Computed values

1. Pb4SnS3Se2 (space group Imm2): HSE06 unit-cell volume (20 atoms) 546.5 Å³